Computed values

## In7AlAs8 (F-43m)
r2SCAN results
large-polaron binding energy for holes: 7 meV
Fröhlich polaron binding energy Ep (electron): 2 meV

## zircon-type ScPO4 (I41/amd)
r2SCAN results
large-polaron binding energy for holes: 358 meV
Fröhlich polaron binding energy Ep (electron): 516 meV

## Cu2ZnSiTe2S2 (No. 5)
r2SCAN results
large-polaron binding energy for holes: 16 meV
Fröhlich polaron binding energy Ep (electron): 7 meV

## 3R-copper aluminum dioxide
r2SCAN results
large-polaron binding energy for holes: 172 meV
Fröhlich polaron binding energy Ep (electron): 77 meV